We ran r2SCAN, harmonic on LiRh₂Sb [Fm3̄m, cubic] (element: Sb) and found that its edge wavenumber ratio ν_high/ν_low for the first gap in the r2SCAN lattice vibration spectrum (1 in the absence of a gap) is 1.81, its E_ZPE (r2SCAN) is 39.2 meV/atom, its vibrational entropy S_vib at 298 K (r2SCAN) is 116.0 J/(mol K), its r²SCAN-calculated harmonic lattice heat capacity Cv at 298 K is 90.0 J/(mol K), its Sb phonon band center from r2SCAN is 162 cm⁻¹ and its one-dimensional root-mean-square displacement of antimony at 298 K from r2SCAN is 0.063 Å.

When KScS2 [R-3m] (element: K) is calculated with r2SCAN+rVV10, harmonic, the edge wavenumber ratio ν_high/ν_low for the first gap in the r2SCAN lattice vibration spectrum (1 in the absence of a gap) is 1, the E_ZPE (r2SCAN) is 37.5 meV/atom, the vibrational entropy S_vib at 298 K (r2SCAN) is 114.4 J/(mol K), the r²SCAN-calculated harmonic lattice heat capacity Cv at 298 K is 91.6 J/(mol K), the K phonon band center from r2SCAN is 137 cm⁻¹ and the single-axis r.m.s. atomic displacement √⟨u²⟩ of K at T = 298 K (r2SCAN with van der Waals correction) is 0.114 Å.

When HgV₂O₆ [C2/m, monoclinic] is calculated with r2SCAN+D4, harmonic, the edge wavenumber ratio ν_high/ν_low for the first gap in the r2SCAN lattice vibration spectrum (1 in the absence of a gap) is 1.02, the E_ZPE (r2SCAN) is 71.3 meV/atom and the vibrational entropy S_vib at 298 K (r2SCAN) is 185.4 J/(mol K).

When CuScS₂ [P3m1, trigonal] is calculated with r2SCAN, harmonic, the edge wavenumber ratio ν_high/ν_low for the first gap in the r2SCAN lattice vibration spectrum (1 in the absence of a gap) is 1, the E_ZPE (r2SCAN) is 39.0 meV/atom and the vibrational entropy S_vib at 298 K (r2SCAN) is 115.6 J/(mol K).